{"formula": "Fr3UF7", "sg": "Cm, #8", "xc": "r2SCAN+U", "net magnetic moment μ [μ_B/atom]": 0.18}
{"formula": "GaAl4N5(100)", "sg": "I-4, #82", "case": "thickness t = 10.4 Å", "xc": "r2SCAN meta-GGA", "surface electron affinity χ [eV]": 4.86}
{"formula": "La2ZnTi2O8", "sg": "P-4m2, #115", "xc": "r2SCAN meta-GGA", "effective LO phonon energy ħω_LO [meV]": 73}
{"formula": "zincblende MgSe", "xc": "DD-RSH-CAM with spin-orbit coupling", "calculated electronic band gap [eV]": 4.44, "observed": "band gap = 4.05 eV (zinc blende, 300 K)"}
{"formula": "La4RhO7", "sg": "C2/m, #12", "xc": "HSE06 hybrid DFT", "calculated smallest valence-to-conduction band separation at the same k-point [eV]": 1.41}
{"formula": "Pt3Pd5", "sg": "I-4m2, #119", "xc": "BEEF-vdW", "N(E) within ~0.2 eV of E_F [states/eV per atom]": 2.044}
{"formula": "CaPdPt2O6", "sg": "Cmmm, #65", "case": "at T = 600 K", "xc": "r2SCAN meta-GGA", "lattice heat conductivity [W/m-K]": 19, "lattice thermal conductivity without isotope scattering [W/m-K]": 20, "phonon thermal conductivity for a grain size of 100 nm [W/m-K]": 11, "phononic thermal diffusivity [mm²/s]": 6.1, "C_V per unit volume [MJ/(m³ K)]": 3.21, "anharmonic phonon line width in % of frequency (heat-capacity-weighted average)": 1.2}
{"formula": "LiBC4N4", "sg": "P-43m, #215", "xc": "r2SCAN+rVV10", "shear modulus μ [GPa]": 5, "Young modulus [GPa]": 14}